First-principles data

Zr3Pt (Pm-3n) / PET-OMAD-S (machine-learned potential) / unit-cell volume 155.5 Å³ / number of formula units Z 2
ilinskite (NaCu5O2(SeO3)2Cl3) / r2SCAN+U / unit-cell volume (Z = 4) 1204 Å³
TiRuRhIn (P4/nmm) / DFT (r2SCAN) / unit-cell volume 123.0 Å³ / number of formula units Z 2
Ge2TeS6 (P1) / r2SCAN+rVV10 / unit-cell volume 241.5 Å³ / number of formula units Z 1
copper tantalum sulfide (I-42m) / DFT (r2SCAN) / unit-cell volume 299.0 Å³ / number of formula units Z 2
Pd2PtGe2 (Cmc21) / DFT (PBEsol) / unit-cell volume 310.5 Å³ / number of atoms in the cell 20
copper antimony ditelluride (R-3m) / PET-OMat-S (machine-learned potential) / unit-cell volume (hexagonal axes) 311.4 Å³ / number of atoms in the cell 12
Y5Pt3 (P63/mcm) / DFT (r2SCAN) / unit-cell volume 382.6 Å³ / number of formula units Z 2 / volume per atom 23.91 Å³
CoSi (Immm) / vdW-DF3-opt1 / unit-cell volume 92.26 Å³ / number of formula units Z 4
Na4Tb3PuS8 (R-3m) / DFT (r2SCAN) / unit-cell volume (hexagonal axes, 48 atoms) 1108 Å³ / volume per atom 23.08 Å³
zinc-blende aluminium phosphide / DFT-LDA / unit-cell volume (Z = 4) 160.3 Å³
Ge3SiO8 (C2/m) / PET-OMAD-S (machine-learned potential) / unit-cell volume 216.2 Å³ / number of formula units Z 2
C18H22N2O6 (C2) / r2SCAN+rVV10 / unit-cell volume (Z = 2) 865.0 Å³
HfMoCN (P3m1) / DFT (PBE) / unit-cell volume (4 atoms) 45.00 Å³ / volume per atom 11.25 Å³
Sc2FeSiGe (C2/m) / HSE12s / unit-cell volume 326.8 Å³ / number of atoms in the cell 20 / volume per atom 16.34 Å³
Li2NiMoO4 (C2/c) / r2SCAN+U / unit-cell volume (32 atoms) 301.4 Å³ / volume per atom 9.420 Å³
moncheite (platinum ditelluride) / r2SCAN+rVV10 / unit-cell volume (3 atoms) 75.20 Å³ / volume per atom 25.07 Å³
Cs2RbCl3 (P-3m1) / DFT-LDA / unit-cell volume 216.6 Å³ / number of formula units Z 1 / volume per atom 36.10 Å³
Mn7Se8 (C2/m) / DFT (PBEsol) / unit-cell volume 529.2 Å³ / number of formula units Z 2
MgHg2STeSe (Cm) / DFT (PBEsol) / unit-cell volume (24 atoms) 684.8 Å³
ZrFeIr (Imma) / DFT (r2SCAN) / unit-cell volume (Z = 4) 190.6 Å³
sodium hydroxide (I41md) / DFT (r2SCAN) / unit-cell volume 113.2 Å³ / number of atoms in the cell 12 / volume per atom 9.430 Å³
BaCa8As6 (R-3) / DFT (PBEsol) / unit-cell volume (hexagonal axes) 1306 Å³ / number of atoms in the cell 45
Fe3Co2Ni (P4/mmm) / EAM (force field) / unit-cell volume (Z = 1) 68.55 Å³ / volume per atom 11.42 Å³